Simulation summary

We ran r2SCAN meta-GGA on Sc₃SbIn₂F₁₄ (Imm2, orthorhombic) and found that its cell volume (Z = 2) is 607.4 Å³ and its volume per atom is 15.19 Å³.

We ran r2SCAN meta-GGA on Ta₄CS₅ (C2/m, monoclinic) and found that its cell volume is 344.8 Å³, its number of atoms in the cell is 20 and its volume per atom is 17.24 Å³.

We ran PBE+D3 on GaAl2Sb3 (P3m1) and found that its cell volume is 178.3 Å³, its number of formula units Z is 1 and its volume per atom is 29.72 Å³.

We ran r2SCAN meta-GGA on PtSi4 (Ccce) and found that its cell volume is 305.8 Å³, its number of formula units Z is 4 and its volume per atom is 15.29 Å³.

We ran GGA-PBEsol on B2 ScIr (Pm-3m, cubic) and found that its cell volume is 32.50 Å³ and its number of formula units Z is 1.

We ran r2SCAN meta-GGA on IrCuGa₂ (Fm-3m, cubic) and found that its cell volume is 218.6 Å³, its number of atoms in the cell is 16 and its volume per atom is 13.66 Å³.

We ran SCC-DFTB (tight binding) on Ag (C2/m) and found that its cell volume (2 atoms) is 38.52 Å³ and its volume per atom is 19.26 Å³.

When NiAl (R-3m) is calculated with optB88-vdW, the cell volume (hexagonal axes) is 75.39 Å³ and the number of formula units Z is 3.